* nevskite (BiSe): r²SCAN+rVV10 Cel 0.2 J/(mol K)